Computed values

| formula | symmetry | functional | result |
|---|---|---|---|
| Mn-Ir-Au compound Mn6IrAu | P-6m2, No. 187 | r2SCAN | unit cell volume 93.93 Å³; number of formula units Z 1 |
| indium gallium aluminum nitride (InGaAl4N6) | P3m1, No. 156 | MACE-MPA-0+D3(BJ) (machine-learned potential) | volume of the unit cell 136.6 Å³; number of formula units Z 1 |
| potassium lutetium niobium oxide (K3LuNb2O8) | P-3m1, No. 164 | SevenNet-0 (machine-learned potential) | unit cell volume 253.2 Å³; number of atoms in the cell 14 |
| Ca-Ga compound Ca5Ga | P4/mmm, No. 123 | AM05 | unit-cell volume 210.9 Å³; number of formula units Z 1 |
| Ga2ZnSiSb4 | I-42m, No. 121 | HSE06+D3 | unit-cell volume 431.4 Å³; number of formula units Z 2 |
| L12 Pd3La | Pm-3m, No. 221 | rVV10 | unit cell volume 77.68 Å³; number of formula units Z 1; volume per atom 19.42 Å³ |
| Be4I5Br3 | P1, No. 1 | r2SCAN+D3(BJ) | unit-cell volume 384.3 Å³; number of atoms in the cell 12; volume per atom 32.03 Å³ |
| Ta-Ag-Pd compound TaAgPd | Ama2, No. 40 | PBEsol | volume of the conventional unit cell 191.2 Å³; number of formula units Z 4 |
| Y3PdIn5 | P-62m | PET-MAD-S 1.6 (machine-learned potential) | volume of the unit cell (Z = 1) 217.2 Å³ |
| SrMgH4 | Cmc21 | r2SCAN | volume of the conventional unit cell (Z = 4) 297.4 Å³ |
| strontium calcium arsenide (Sr7CaAs4) | R3m, No. 160 | PBEsol | cell volume V (hexagonal axes) 1509 Å³; number of formula units Z 3 |
| Fe-Co compound Fe2Co3 | R-3m, No. 166 | SevenNet-l3i5 (machine-learned potential) | unit cell volume (hexagonal axes) 166.7 Å³; number of atoms in the cell 15 |
| K2YBiS4 | P2/m | HSE06 | volume of the conventional unit cell (8 atoms) 212.6 Å³; volume per atom 26.58 Å³ |
| Ir2PdNi | R-3m | MACE-MPA-0 (machine-learned potential) | unit cell volume (hexagonal axes) 165.7 Å³; number of atoms in the cell 12 |
| cesium potassium lithium telluride (CsKLi2Te2) | P4mm, No. 99 | r2SCAN | cell volume V 201.6 Å³; number of formula units Z 1 |
| NiGeO6H6 | P21, No. 4 | r2SCAN+U | unit cell volume (56 atoms) 450.8 Å³ |